crystal & symmetry & method & result \\
\hline
cubic Li$_{3}$MgPb$_{4}$ & Im$\bar{3}$m & isotropic Eliashberg theory in PBEsol & superconducting temperature by isotropic Eliashberg theory 2.7 K \\
rhombohedral Hf$_{3}$Zr & R3m & r2SCAN meta-GGA & density 11.45 g/cm³; cohesive energy 6.14 eV/atom; states at Fermi level 1.13 per eV per atom \\